Simulation summary

r2SCAN+U predicts that BaMoF7 [P21/m] has a Curie temp. of 0.91 K, a MFA critical temperature Tc of 1.4 K, a Curie–Weiss θ of 1.4 K, a magnon bandwidth of 1.4 meV, a spin stiffness D of 2.5 meV Å² and an exchange stiffness of 0.01 pJ/m.
r2SCAN predicts that Ca8PtSn2 [C2/m] has a formation energy of -0.60 eV/atom.
r2SCAN+U+rVV10 gives K2NiCl5 [I4mm, no. 107] a hole effective mass in the ab plane of 1.6 m_e and a mh* (∥ c) of 1.6 m_e.
r2SCAN with HSE06 band edges gives an In-on-Ga antisite in ZnInGaO4 [R3m, no. 160] (at the chemical potential limit most favorable to the defect) an energy of defect formation with the Fermi level at the gap centre of 0.41 eV.
r2SCAN+rVV10 predicts that Sc2SbTe [P63/mmc] (remark: without LO-TO splitting) has a highest Γ-point phonon frequency of 233 cm^-1.
HSE06 + spin-orbit coupling gives p-type conduction in Na6Be8O11 [P-1, no. 2] a Seebeck coefficient (1e+18 cm⁻³ doping, 600 K) of 792 uV/K, a Seebeck coefficient (1e+19 cm⁻³ doping, 600 K) of 594 uV/K, a Seebeck coefficient (1e+20 cm⁻³ doping, 600 K) of 396 uV/K and a Seebeck coefficient (1e+21 cm⁻³ doping, 600 K) of 198 uV/K.
r2SCAN gives Sc4Ru3Ir [I4/mmm, no. 139] a mean net atomic charge of Sc from Bader analysis of 1.52 e, a mean net atomic charge of Ru from Bader analysis of -1.39 e and a mean net atomic charge of Ir from Bader analysis of -1.89 e.
isotropic Eliashberg theory in r2SCAN gives ZrNb3In2C2 [P3m1, no. 156] a superconducting critical temperature Tc (isotropic Migdal–Eliashberg, r2SCAN, with any spin–orbit coupling correction) of 0.0 K.
PBEsol gives Mg2ScAl3O8 [Cm] a ΘD (elastic) of 617.9 K.
r2SCAN predicts that Y4BiP2Se [P2/m, no. 10] has a formation energy of -1.76 eV/atom.
HSE06 predicts that interstitial O in Ca3MgO4 [Cmmm] has a (0/2−) CTL above the VBM of 3.48 eV and a (0/2−) CTL below the CBM of 2.13 eV.
PBE0@PBE predicts that wolframite-type MgWO4(001) [P2/c, no. 13] (9.9 Å thick film) has an E_vac − E_CBM of 3.05 eV.
r2SCAN predicts that Ti7Ta8VC16 [P-1, no. 2] (remark: the magnetic order is undecided) has a net spin moment of 0.00 μB per atom.
PBEsol gives Sc6CoRu3Ni2 [I4mm, no. 107] an incompressibility of 138 GPa.
r2SCAN+rVV10 predicts that Y2ScIn3Te6 [C2/m, no. 12] has a density of states at the Fermi level of 0.046 per eV per atom.
r2SCAN+U predicts that Ac2MgMnO6 [Fm-3m, no. 225] has a formation energy of -3.21 eV/atom.
r2SCAN gives SrCaB5O9Cl·H2O [P1, no. 1] a Fröhlich polaron constant α of conduction electrons of 3.82, an electron polaron stabilization energy of 186 meV, an electron effective mass including polaronic renormalisation of 1.3 m_e, a Fröhlich polaron coupling constant for holes of 11.8 and an effective LO phonon energy ħω_LO of 46 meV.
r2SCAN predicts that CaPa(PO4)2 [P-1, no. 2] has a magnetization of 0.082 T.
DSH gives Li2Ba2ZrS5 [C2/m, no. 12] (+0.5% equibiaxial strain in (001)) a calculated minimum direct energy gap of 2.823 eV.
r2SCAN with HSE06 band edges gives a Cu-on-Pd antisite in CuPdSbS3 [P212121, no. 19] (at the chemical potential limit most favorable to the defect) an energy of defect formation with the Fermi level at the gap centre of 0.35 eV.
r2SCAN gives LiV3O4 [Cmmm] a mean atomic volume of 9.2 Å3/atom.
r2SCAN gives SrCa2Al2Ge2 [Immm] a volume-specific absorption cross-section σ_abs/V of a small sphere in H₂O (400–700 nm) of 12 μm²/μm³ and a volume-specific absorption cross-section σ_abs/V of a small sphere in H₂O (700–1350 nm) of 4.6 μm²/μm³.
r2SCAN predicts that Mo3TcN4 [P63mc, no. 186] has a crystallographic density Dx of 9.21 g/cm³, a ΔE vs. competing phases of 116 meV per atom, a crystal binding energy relative to isolated atoms of 5.70 eV/atom and a D(EF) of 0.33 per eV per atom.
r2SCAN gives Ba3Rh2O9 [R-3c, no. 167] a vibrational free energy F_vib at T = 50 K of 57 meV per atom, a vibrational free energy F_vib at T = 100 K of 54 meV per atom, a vibrational free energy F_vib at T = 200 K of 42 meV per atom, a vibrational free energy F_vib at T = 298 K of 21 meV per atom, a vibrational free energy F_vib at T = 600 K of -81 meV per atom and a vibrational free energy F_vib at T = 1000 K of -273 meV per atom.
r2SCAN+U predicts that BeCrP2O7 [P21] has a calculated band gap of 2.90 eV.
HSE06 + spin-orbit coupling gives Bi2Cu2O2SeS [P4mm] an undoped electrical conductivity over relaxation time at 600 K of 0.0026 ×10¹⁸ per Ω m s and an undoped electrical conductivity over relaxation time at 900 K of 0.072 ×10¹⁸ per Ω m s.
r2SCAN gives Nb2Co7 [Fmmm, no. 69] (temperature: 600 K) a 50% quantile of the κL-weighted phonon frequency distribution of 92 cm^-1 and a 90% quantile of the κL-weighted phonon frequency distribution of 211 cm^-1.
r2SCAN+rVV10 gives C15H22AlNO [P-1] an elastic stiffness constant C45 of 1.5 GPa, an elastic stiffness constant C46 of 0.3 GPa and an elastic stiffness constant C56 of 1.3 GPa.
HSE06 predicts that Si-site Al in BaGeSiS4 [P21/m, no. 11] (remark: further charges may be stable) has a (+/−) CTL above the VBM of 0.80 eV and a (+/−) CTL below the CBM of 2.60 eV.
HSE06 gives LiZr2N3 [P-3m1, no. 164] a calculated Eg^dir of 3.48 eV, a crystallographic density Dx of 5.45 g/cm³ and a ΔE vs. competing phases of 48 meV per atom.
r2SCAN predicts that the 193Ir Mössbauer spectrum of Y2Ir4GaGe3 [P-4m2] has an average isomer shift relative to Ir metal of 0.21 mm/s.
Boltzmann equation in r2SCAN predicts that SrSc2F8 [C2/m, no. 12] has a coherence fraction κC/(κP + κC) at 300 K from r2SCAN BTE calculations of 24.00 %, a κL,max/κL,min at 300 K (r2SCAN, BTE) of 1.45, a minimum over directions of the lattice thermal conductivity κl at 300 K from r2SCAN Boltzmann transport of 2.69 W m⁻¹ K⁻¹, a r2SCAN BTE mode-averaged phonon linewidth normalized by frequency at 300 K of 4.20 % and a mean phonon thermal conductivity at 300 K calculated with the r2SCAN functional of 3.11 W m⁻¹ K⁻¹.